DFT results

DFT-r2SCAN gives LiBa2NpO6 (No. 12) a distance to the next conduction band of 1.02 eV, a hole mass of 3.7 m_e, a hole density of states mass of 11 m_e, an effective density of valence states at 300 K of 9.7e+20 per cm³ and a distance to the next valence band of 0.00 eV. DFT-r2SCAN gives TmScO2Te (P21/m) a distance to the next conduction band of 0.00 eV, a hole mass of 0.51 m_e, a hole density of states mass of 1.5 m_e and an effective density of valence states at 300 K of 4.6e+19 per cm³.